First-principles data

Task: estimate the MS0 result for Ag2CdSiSe4 (I-42m).
Answer: unit cell volume 410.2 Å³ and number of atoms in the cell 16

Task: estimate the DFT (PBE) result for CdMgO2 (P3m1).
Answer: unit cell volume 58.17 Å³, number of formula units Z 1 and volume per atom 14.54 Å³

Task: estimate the DFT (PBEsol) result for AgCuNiSn (Ama2).
Answer: unit cell volume (16 atoms) 236.0 Å³ and volume per atom 14.75 Å³

Q: What does N12 give for Ca2ZnHgAs2 (Cm)?
A: The unit cell volume is 281.2 Å³, the number of formula units Z is 2 and the volume per atom is 23.44 Å³.

Task: estimate the PET-OMat-S (machine-learned potential) result for Hf2V2CN3 (Cmmm).
Answer: unit cell volume 170.4 Å³ and number of formula units Z 2

Task: estimate the DFT (PBEsol) result for GdAgO2 (R-3m).
Answer: unit cell volume (hexagonal axes, Z = 3) 202.0 Å³

Q: What does r2SCAN meta-GGA give for ordered Sr2SnSi1.5Ge0.5 (Cm)?
A: The unit cell volume is 548.0 Å³ and the number of atoms in the cell is 20.

Task: estimate the r2SCAN meta-GGA result for MnRuPd6 (Fm-3m).
Answer: unit cell volume (Z = 4) 477.1 Å³

Q: What does HSEsol give for NiPtSn2 (P-3m1)?
A: The unit cell volume (4 atoms) is 72.00 Å³ and the volume per atom is 18.00 Å³.

Task: estimate the r2SCANh result for Li3GaP2 (Cmce).
Answer: unit cell volume (48 atoms) 784.3 Å³ and volume per atom 16.34 Å³

Task: estimate the DFT (PBE) result for rock-salt ScS.
Answer: unit cell volume (Z = 4) 142.0 Å³ and volume per atom 17.75 Å³

Q: What does r2SCAN meta-GGA give for V2AlN (P63/mmc)?
A: The unit cell volume is 93.36 Å³, the number of formula units Z is 2 and the volume per atom is 11.67 Å³.

Q: What does r2SCAN+U give for MnFe2O4 (Ima2)?
A: The unit cell volume (Z = 8) is 621.6 Å³ and the volume per atom is 11.10 Å³.

Q: What does mBEEF give for Hg4Bi7Sb (P3m1)?
A: The unit cell volume (12 atoms) is 382.3 Å³.

Task: estimate the r2SCAN meta-GGA result for AuRuO3 (C2/m).
Answer: unit cell volume (20 atoms) 291.2 Å³

Task: estimate the r2SCAN+SOC result for BaMg2PtAu (I4mm).
Answer: unit cell volume (Z = 2) 237.5 Å³

Task: estimate the DFT (PBEsol) result for Ru2CuAl5 (Pmm2).
Answer: unit cell volume (Z = 1) 109.7 Å³

Q: What does r2SCAN meta-GGA give for Mo3As2P (R32)?
A: The unit cell volume (hexagonal axes, Z = 3) is 280.6 Å³.

Task: estimate the r2SCAN+rVV10 result for Ba2Pt (R-3m).
Answer: unit cell volume (hexagonal axes, Z = 3) 399.7 Å³ and volume per atom 44.41 Å³

Task: estimate the r2SCAN meta-GGA result for FeSbAs (P21/c).
Answer: unit cell volume 220.9 Å³ and number of formula units Z 4

Task: estimate the r2SCAN meta-GGA result for Na2CuP (Cmcm).
Answer: unit cell volume (16 atoms) 308.6 Å³

Q: What does PET-OMAD-S (machine-learned potential) give for AuAg2In4 (C2/m)?
A: The unit cell volume (14 atoms) is 305.5 Å³.

Task: estimate the r2SCAN+rVV10 result for Pb2AsI (R-3m).
Answer: unit cell volume (hexagonal axes) 391.0 Å³, number of formula units Z 3 and volume per atom 32.58 Å³

Q: What does MACE-MPA-0 (machine-learned potential) give for Ca2Pd3AgSn4 (P-4m2)?
A: The unit cell volume (10 atoms) is 234.2 Å³.

Task: estimate the r2SCAN meta-GGA result for TiAg2Al (P4/mmm).
Answer: unit cell volume 66.48 Å³, number of formula units Z 1 and volume per atom 16.62 Å³

Task: estimate the DFT (PBEsol) result for NbIn3 (I4/mmm).
Answer: unit cell volume (8 atoms) 162.4 Å³

Q: What does DFT (PBEsol) give for Mg2PbSnSe4 (P2/m)?
A: The unit cell volume (Z = 1) is 192.0 Å³.

Q: What does r2SCAN+U give for MgVSi2O6 (C2/c)?
A: The unit cell volume is 411.2 Å³ and the number of formula units Z is 4.

Task: estimate the r2SCAN meta-GGA result for Ge2BiSbTe6 (Cm).
Answer: unit cell volume (Z = 2) 647.2 Å³

Task: estimate the r2SCAN meta-GGA result for FeRuIr (Imm2).
Answer: unit cell volume 79.74 Å³ and number of formula units Z 2

Q: What does B3LYP give for monoclinic NdPO4?
A: The unit cell volume is 303.6 Å³ and the number of atoms in the cell is 24.

Task: estimate the r2SCAN meta-GGA result for TiGeSi (Cmcm).
Answer: unit cell volume 182.0 Å³ and number of atoms in the cell 12